Simulation summary

DFT (r2SCAN) predicts that monoclinic zinc orthoborate has a total magnetic moment per formula unit of 0.00 μB. DFT-PBEsol predicts that PbClF (F-43m) has a total spin moment of 0.00 μB/formula unit. hybrid DFT (HSE06) predicts that lacunar spinel V4GeSe8 (F-43m) (remark: another spin order may be lower) has a net magnetic moment of 5.92 μB/formula unit. r²SCAN+D4 gives rhombohedral ZrIBr (R3m) a total spin moment of 0.00 μB/formula unit. DFT (r2SCAN) predicts that orthorhombic ScY3Si2 (Immm) has a total magnetic moment of 1.5 μB/formula unit. DFT (r2SCAN) predicts that tetragonal Ir4Fe3Si (I4/mmm) has a net moment of 0.00 μB/formula unit. B3LYP predicts that orthorhombic RhCeAs (Pnma) has a magnetic moment of 0.1 μB per formula unit. r²SCAN+rVV10 gives orthorhombic Zn3Cu2Ni2Ge (Pmmn) a magnetic moment of 0.00 μB/formula unit. DFT (r2SCAN) gives trigonal ZrGaAuO4 (P31m) a total magnetization per formula unit of 0.00 μB. r²SCAN+rVV10 gives monoclinic Cd8SbAsP2I4 (C2) a magnetic moment per formula unit of 0.00 μB. DFT (r2SCAN) predicts that LiLa2CoO6 (P21/c) (remark: the magnetic order is undecided) has a total magnetic moment per formula unit of 2.0 μB. DFT-PBEsol predicts that monoclinic V6Ti5Sc3NaN15 (C2) (remark: the magnetic order is undecided) has a magnetic moment of 0.00 μB per formula unit. DFT (r2SCAN) predicts that orthorhombic Zn4Mg5O9 (Cmc21) has a magnetic moment of 0.00 μB/formula unit. r²SCAN+U predicts that rhombohedral Cr2ZnGeO6 (R3) has a magnetic moment of 6.0 μB per formula unit. hybrid DFT (HSE06) gives orthorhombic SnInNaO4 (Pmc21) a total spin moment of 0.00 μB/formula unit. DFT (r2SCAN) predicts that tetragonal RuZnO4 (I-4) has a total magnetic moment per formula unit of 0.00 μB. DFT (r2SCAN) predicts that Ag5GaSn (C2/c) has a total spin moment of 0.00 μB per formula unit. MVS gives Mg2Ga2AlVS6Se2 (Cm) (remark: another spin order may be lower) a magnetic moment of 2.00 μB per formula unit. DFT (r2SCAN) gives tetragonal GaZn2Au3Ni2 (P4/nmm) a total magnetic moment of 0.00 μB per formula unit. r²SCAN+rVV10 predicts that tetragonal YTlTe4 (P4/nbm) has a net magnetic moment of 0.00 μB per formula unit. r²SCAN+rVV10 predicts that rhombohedral H3OHgF3 (R-3) has a total spin moment of 0.00 μB/formula unit. PBE+U predicts that hexagonal VBe4NaO7 (P63mc) has a magnetic moment of 0.00 μB per formula unit. r²SCAN+D4 predicts that 1T-platinum diselenide (P-3m1) has a net moment per formula unit of 0.00 μB. r²SCAN+U predicts that RaCoO2Br (Cmcm) has a total magnetization per formula unit of 0.00 μB.